Formula; Space group; Functional; Magnetic moment per atom [μB per atom]
Au3In2Bi; R-3m; r²SCAN; 0.00